Simulation summary

## Na0.5Ag0.5NbO3/PbHf0.25Ge0.75O3 on CaSnO3(001)
a dielectric-dependent hybrid+SOC results
remark: this method failed a lab check: barrier for electrons
Ec(PbHf₀.₂₅Ge₀.₇₅O₃) - Ec(Na₀.₅Ag₀.₅NbO₃): 0.566 eV

## Zn0.0625Cd0.9375Te/Hg0.6875Mg0.3125Te on CdTe(001)
HSE06+SOC results
Ec(Hg₀.₆₈₇₅Mg₀.₃₁₂₅Te) - Ec(Zn₀.₀₆₂₅Cd₀.₉₃₇₅Te): -0.590 eV
Ev(Zn₀.₀₆₂₅Cd₀.₉₃₇₅Te) - Ev(Hg₀.₆₈₇₅Mg₀.₃₁₂₅Te): -0.155 eV
calculated Eg(Zn₀.₀₆₂₅Cd₀.₉₃₇₅Te): 1.27 eV
calculated Eg(Hg₀.₆₈₇₅Mg₀.₃₁₂₅Te): 0.524 eV